DFT results

According to r2SCAN+rVV10 with HSE06 band edges, a N-on-Se substitution (N_Se) in tetragonal Mg2CdZnSe4 in No. 121 has a transition level above valence band (0/-1) of 0.54 eV and a transition level below conduction band (0/-1) of 2.17 eV.
According to DFT-HSE06, the complex formed by an As-on-Si substitution and a F-on-C substitution (As_Si–F_C) in 4H-SiC (remark: at or just beyond a band edge in HSE06) has a transition level above valence band (+3/+2) of -0.10 eV, a transition level below conduction band (+3/+2) of 3.24 eV, a transition level above valence band (0/-1) of 3.24 eV and a transition level below conduction band (0/-1) of -0.10 eV.
At the DFT-HSE06 level, a vanadium-on-La antisite in monoclinic LaVO4 in No. 14 (remark: further charges may be stable) shows a transition level above valence band (+3/+2) of 0.30 eV, a transition level below conduction band (+3/+2) of 4.85 eV, a transition level above valence band (+2/0) of 2.25 eV, a transition level below conduction band (+2/0) of 2.90 eV, a transition level above valence band (0/-1) of 3.52 eV and a transition level below conduction band (0/-1) of 1.63 eV.
At the DFT-HSE06 level, W on Ta's site in MgTa2O6 in P42/mnm shows a transition level above valence band (+1/0) of 3.09 eV, a transition level below conduction band (+1/0) of 1.32 eV, a transition level above valence band (0/-1) of 3.79 eV, a transition level below conduction band (0/-1) of 0.62 eV, a transition level above valence band (-1/-2) of 3.93 eV and a transition level below conduction band (-1/-2) of 0.47 eV.
According to DFT-HSE06, a La-on-Ca substitution (La_Ca) in sarabauite (CaSb10O10S6) (remark: further charges may be stable; The perfect crystal gains by a distortion that a defect or a carrier set off in another calculation, so it is probably unstable at 0 K, and these numbers are for the undistorted form) has a transition level above valence band (+1/0) of 2.44 eV and a transition level below conduction band (+1/0) of 0.07 eV.
According to PBE0, the complex formed by a C-on-O substitution and a Sn-on-Hf substitution (C_O–Sn_Hf) in baddeleyite-type HfO2 has a transition level above valence band (+4/+2) of 2.85 eV and a transition level above valence band (+2/-2) of 3.40 eV.
According to r2SCAN with HSE06 band edges, interstitial H (H_i) in orthorhombic Ba2Si in No. 62 has a transition level above valence band (+1/0) of 0.30 eV and a transition level below conduction band (+1/0) of 0.00 eV.
According to DFT-HSE06, a native As interstitial (As_i) in tetragonal ordered AlSb0.5As0.5 in No. 122 has a transition level above valence band (+2/+1) of 0.11 eV, a transition level below conduction band (+2/+1) of 1.71 eV, a transition level above valence band (+1/0) of 0.68 eV, a transition level below conduction band (+1/0) of 1.15 eV, a transition level above valence band (0/-1) of 0.85 eV and a transition level below conduction band (0/-1) of 0.98 eV.
At the r2SCAN+rVV10 with HSE06 band edges level, interstitial H in Rb2K2OI2 in I4/mmm (remark: further charges may be stable) shows a transition level above valence band (+1/-1) of 2.22 eV and a transition level below conduction band (+1/-1) of 0.22 eV.
At the DD-RSH-CAM level, a Li-on-Sr substitution (Li_Sr) in trigonal Sr3P6O6N8 in No. 147 (Wyckoff 2d, x = 1/3, y = 2/3, z = 0.12) (remark: further charges may be stable) shows a transition level above valence band (0/-1) of 1.19 eV and a transition level below conduction band (0/-1) of 6.19 eV.
According to DFT-HSE06, a vacancy of As next to interstitial H in zinc-blende GaAs in F-43m (remark: v_As–H_i(-2) can rearrange into a lower defect; v_As–H_i can rearrange into a lower defect) has a transition level above valence band (0/-2) of 1.11 eV and a transition level below conduction band (0/-2) of 0.24 eV.
According to DFT-HSE06, Li on Ca's site in Ca6GaN5 in P63/mcm has a transition level above valence band (0/-1) of 0.59 eV and a transition level below conduction band (0/-1) of 1.04 eV.